1. C6H10Cl2N2 (P-1): r2SCAN+rVV10 mean atoms-in-molecules (AIM) charge on C 0.21 e, mean atoms-in-molecules (AIM) charge on H 0.28 e, mean atoms-in-molecules (AIM) charge on N -1.27 e, mean atoms-in-molecules (AIM) charge on Cl -0.77 e
2. LaScAs (P4/nmm): r2SCAN+rVV10 mean atoms-in-molecules (AIM) charge on La 1.09 e, mean atoms-in-molecules (AIM) charge on Sc 1.09 e, mean atoms-in-molecules (AIM) charge on As -2.18 e
3. Pt2Cu5B (Pbam): r2SCAN mean atoms-in-molecules (AIM) charge on Pt -0.60 e, mean atoms-in-molecules (AIM) charge on Cu 0.17 e, mean atoms-in-molecules (AIM) charge on B 0.35 e
4. CuAg2Zn6 (Cmmm): r2SCAN mean atoms-in-molecules (AIM) charge on Cu -0.21 e, mean atoms-in-molecules (AIM) charge on Ag -0.28 e, mean atoms-in-molecules (AIM) charge on Zn 0.13 e
5. BaAl4Se7 (Pmn21): r2SCAN+rVV10 mean atoms-in-molecules (AIM) charge on Ba 1.57 e, mean atoms-in-molecules (AIM) charge on Al 2.23 e, mean atoms-in-molecules (AIM) charge on Se -1.50 e
6. LiAlSi2O6 (C2/c): r2SCAN mean atoms-in-molecules (AIM) charge on Li 0.92 e, mean atoms-in-molecules (AIM) charge on Al 2.61 e, mean atoms-in-molecules (AIM) charge on Si 3.34 e, mean atoms-in-molecules (AIM) charge on O -1.70 e
7. Ti3NbPd12 (P4/mmm): r2SCAN mean atoms-in-molecules (AIM) charge on Ti 1.56 e, mean atoms-in-molecules (AIM) charge on Nb 1.46 e, mean atoms-in-molecules (AIM) charge on Pd -0.51 e
8. PbB2S4 (Cccm): r2SCAN mean atoms-in-molecules (AIM) charge on Pb 1.18 e, mean atoms-in-molecules (AIM) charge on B 1.64 e, mean atoms-in-molecules (AIM) charge on S -1.11 e